First-principles data

Q: What does r²SCAN give for intermetallic Y3PdAg [#2]?
A: The energy above the convex hull is 91 meV/atom, the cohesive energy (E_coh) is 4.28 eV/atom, the density of states at the Fermi level is 0.86 per eV per atom, the unenhanced Sommerfeld coefficient γ is 10.15 mJ/(mol K²) and the mass density is 6.28 g/cm3.

Task: estimate the a learned potential, harmonic, on a structure that the potential relaxed and DFT didn't result for LiMgBi [F-43m].
Answer: upper-to-lower edge frequency ratio of the lowest phonon band gap (machine-learning potential, 1 if no gap) 1.97, zero-point energy from a machine-learned potential 33.2 meV/atom and harmonic lattice entropy at 298 K from ML force field phonons 102.6 J/(mol K)

Q: What does r²SCAN give for intermetallic W2MnFe3 [#166]?
A: The energy above the convex hull is 145 meV/atom, the cohesive energy (E_coh) is 5.38 eV/atom, the density of states at the Fermi level is 0.76 per eV per atom, the unenhanced Sommerfeld coefficient γ is 10.74 mJ/(mol K²), the mass density is 12.72 g/cm3 and the energy of formation including the spin-orbit interaction is 0.153 eV/atom.

Q: What does r²SCAN give for Ni2In with Zn on 1 of 8 In sites (remark: it fails the test of stability)?
A: The relative formation volume is -10.79 %, the ΔfH is -0.0481 eV/atom and the decomposition energy (compound minus competing phases) is 0.1028 eV/atom.

Q: What does r²SCAN give for YCo6As4 (yttrium cobalt arsenide) [#187]?
A: The energy above the convex hull is 82 meV/atom, the cohesive energy (E_coh) is 4.36 eV/atom, the density of states at the Fermi level is 0.41 per eV per atom, the unenhanced Sommerfeld coefficient γ is 10.7 mJ/(mol K²) and the mass density is 8.40 g/cm3.

Q: What does r²SCAN give for intermetallic Mg4Ag2Ga [#166]?
A: The energy above the convex hull is 81 meV/atom, the cohesive energy (E_coh) is 2.31 eV/atom, the density of states at the Fermi level is 0.33 per eV per atom, the unenhanced Sommerfeld coefficient γ is 5.39 mJ/(mol K²) and the mass density is 4.53 g/cm3.

Task: estimate the PBEsol+DMFT result for a 2D sheet of V2CAs2 [#166] (2L).
Answer: electronic specific-heat coefficient γ 9.945 mJ/(mol K²)

Q: What does r²SCAN give for Ti3V13 [Amm2]?
A: The energy above the convex hull is 31 meV/atom, the cohesive energy (E_coh) is 4.65 eV/atom, the density of states at the Fermi level is 1.18 per eV per atom, the unenhanced Sommerfeld coefficient γ is 44.3 mJ/(mol K²) and the mass density is 5.75 g/cm3.

Task: estimate the PBEsol+DMFT result for Zr3VN (zirconium vanadium nitride) [#12].
Answer: electronic specific-heat coefficient γ 12.700 mJ/(mol K²)

Q: What does r²SCAN+rVV10 give for Ag2HgSI2 [Cmc21]?
A: The CV at 50 K is 90.6 J/(mol K), the CV at 100 K is 120.6 J/(mol K), the CV at 200 K is 139.2 J/(mol K), the CV at 298 K is 144.6 J/(mol K), the CV at 600 K is 148.2 J/(mol K) and the CV at 1000 K is 149.4 J/(mol K).

Task: estimate the PBEsol+DMFT result for ordered MoS0.5Se0.5Te [#156].
Answer: electronic specific-heat coefficient γ 0.909 mJ/(mol K²)

Task: estimate the r²SCAN result for MgSnSe2 (magnesium tin selenide) [#166].
Answer: S(298.15 K) 167.36 J/(mol K)